At the BLYP level, Ca2Fe2O5 (space group Pnma) (remark: in its own antiferromagnetic order) shows a total magnetic moment of 0.00 μB/formula unit.

According to optB86b-vdW, Rh2IrTe6 (space group C2/m) has a total magnetic moment of 0.00 μB/formula unit.